First-principles data

LaRhGe (C2/m)
functional: DFT (PBEsol)
unit cell volume: 256.6 Å³
number of atoms in the cell: 12

Hg₃PbSTe₃ (Pmm2, #25)
functional: DFT (r2SCAN)
unit cell volume (Z = 1): 284.5 Å³

Ga2AlAs3 (P3m1)
functional: GFN1-xTB (tight binding)
unit cell volume (Z = 1): 139.3 Å³
volume per atom: 23.21 Å³

sodium erbium selenide NaErSe₂ (R-3m, #166)
functional: hybrid DFT (HSE06)
unit cell volume (hexagonal axes): 304.6 Å³
number of formula units Z: 3
volume per atom: 25.38 Å³

intermetallic In₂Cu₂Sn₃ (I4/mmm, #139)
functional: DFT (r2SCAN)
unit cell volume (14 atoms): 304.3 Å³

Mg₄Sb₂O (I4/mmm, #139)
functional: SevenNet-l3i5 (machine-learned potential)
unit cell volume (Z = 2): 272.6 Å³

cesium rubidium indium bromide CsRb₂InBr₄ (P2/m, #10)
functional: DFT (PBEsol)
unit cell volume: 321.6 Å³
number of formula units Z: 1

scandium gallium nitride Sc₅GaN₆ (P2/m, #10)
functional: DFT (LDA)
unit cell volume (Z = 1): 127.2 Å³

intermetallic SrMgZn₂Ga₂ (P-3m1, #164)
functional: DFT (PBEsol)
unit cell volume: 120.8 Å³
number of formula units Z: 1

YRuVO6 (Cccm)
functional: DFT (r2SCAN)
unit cell volume (72 atoms): 866.9 Å³

ilmenite-type CdGeO₃
functional: r2SCAN+U
unit cell volume (hexagonal axes, 30 atoms): 339.6 Å³

CdZnBr2I2 (Pmm2)
functional: r2SCAN+D4
unit cell volume: 208.3 Å³
number of formula units Z: 1
volume per atom: 34.72 Å³

HfNbN2 (Cm)
functional: DFT (PBEsol)
unit cell volume (Z = 6): 262.1 Å³

calcium platinum arsenide CaPt₂As (I-42d, #122)
functional: hybrid DFT (HSE06)
unit cell volume (Z = 4): 404.6 Å³

Hg₂Mg₃S₄Te (Imm2, #44)
functional: DFT (r2SCAN)
unit cell volume: 514.4 Å³
number of formula units Z: 2

zinc cobalt sulfide Zn₄CoS₅ (I-4, #82)
functional: DFT (r2SCAN)
unit cell volume: 387.0 Å³
number of atoms in the cell: 20